formula  space group  method  remark  result
tetragonal InMoSc₂Ti₂  P4/mmm  DFT-PBEsol  -  cell volume V 113.6 Å³; number of atoms in the cell 6
cubic double perovskite BYNO  -  r2SCAN+rVV10  -  unit cell volume (40 atoms) 600.0 Å³
tetragonal MgMnPd₆  I4mm  PET-OMat-S (machine-learned potential)  -  unit cell volume 246.0 Å³; number of atoms in the cell 16
rock-salt indium(III) nitride  Fm-3m  DFT-HSE06  -  volume of the conventional unit cell 99.92 Å³; number of formula units Z 4
triclinic BaCdO₈S₂  P-1  MACE-MPA-0 (machine-learned potential)  -  unit cell volume (Z = 1) 171.1 Å³
cubic MgTaZn₂  Fm-3m  HSE12  -  cell volume V 261.8 Å³; number of formula units Z 4; volume per atom 16.36 Å³
orthorhombic calcium trisulfide  Aea2  vdW-DF2  -  conventional cell volume (16 atoms) 382.9 Å³
rhombohedral Ge₃O₈Sn  R-3  DFT (LDA)  -  unit cell volume (hexagonal axes) 324.0 Å³; number of formula units Z 3
hexagonal BiO₆SbSn  P6₃22  DFT-r2SCAN  -  unit cell volume (Z = 2) 249.7 Å³
rhombohedral AlGaInS₆Sc  R3  MACE-MPA-0 (machine-learned potential)  -  volume of the conventional unit cell (hexagonal axes, Z = 3) 599.0 Å³; volume per atom 19.97 Å³
orthorhombic AsITe  Pnma  r2SCAN+D4  -  unit cell volume 387.1 Å³; number of atoms in the cell 12
cubic perovskite caesium calcium bromide  -  DFT-PBEsol  -  unit-cell volume 179.4 Å³; number of formula units Z 1
tetragonal Ag₂InO₄  I4₁/a  DFT-r2SCAN  -  conventional cell volume (Z = 4) 336.4 Å³; volume per atom 12.01 Å³
In2AlGaO6  Cm  DFT-PBE  -  unit cell volume 250.4 Å³; number of formula units Z 2; volume per atom 12.52 Å³
tetragonal AgGa₄LaMg  P4/mmm  HSE12s  -  volume of the conventional unit cell 151.0 Å³; number of formula units Z 1
trigonal hafnium tungstate  P-3m1  SevenNet-l3i5+D3(BJ) (machine-learned potential)  -  unit cell volume 182.3 Å³; number of atoms in the cell 11
cubic aluminum nitride  F-43m  DFT-r2SCAN  -  cell volume (8 atoms) 83.44 Å³; volume per atom 10.43 Å³
monoclinic Cl₆CrCuTl  C2  r2SCAN+U+rVV10  -  unit cell volume 463.3 Å³; number of formula units Z 2
cubic CuGaNiPt  F-43m  DFT-PBE  -  cell volume 211.1 Å³; number of atoms in the cell 16; volume per atom 13.19 Å³
rhombohedral Mn₂O₆TiZr  R3  DFT-PBEsol  not the ground state  cell volume (hexagonal axes) 339.3 Å³; number of atoms in the cell 30
orthorhombic Hg₃MgS₃Te  Pmn2₁  DFT-PBEsol  -  unit cell volume 427.6 Å³; number of atoms in the cell 16
ZrTiS4  P2/m  r2SCAN+D3(BJ)  -  unit-cell volume 125.1 Å³; number of formula units Z 1
cubic BiHg₂La  Fm-3m  DFT-PBEsol  -  unit cell volume 429.3 Å³; number of formula units Z 4
CsPdF4  C2/c  DFT-r2SCAN  -  volume of the unit cell 414.2 Å³; number of atoms in the cell 24
trigonal Al₂InN₃  P-3m1  DFT-PBEsol  -  cell volume 58.23 Å³; number of atoms in the cell 6
inverse Heusler FeGaMn₂  F-43m  DFT-PBEsol  doubtful  cell volume V 182.3 Å³; number of atoms in the cell 16
Pr2O2Te  I4/mmm  SevenNet-l3i5 (machine-learned potential)  -  volume of the conventional unit cell 220.5 Å³; number of atoms in the cell 10; volume per atom 22.05 Å³
monoclinic Ni₂Pb₄Zn  C2/m  DFT-HSE06  -  volume of the conventional unit cell 306.4 Å³; number of atoms in the cell 14; volume per atom 21.88 Å³
orthorhombic O₇Zr₃  Immm  r2SCAN+rVV10  -  conventional cell volume 218.4 Å³; number of atoms in the cell 20
orthorhombic HfOZr  Pmn2₁  DFT-r2SCAN  -  unit-cell volume 93.42 Å³; number of formula units Z 2
BaSrCoNiO6  F-43m  DFT-r2SCAN  doubtful  unit cell volume (Z = 4) 459.6 Å³; volume per atom 11.49 Å³
cubic tin(IV) sulfide  Fd-3m  r2SCAN+rVV10  -  cell volume 1114 Å³; number of formula units Z 16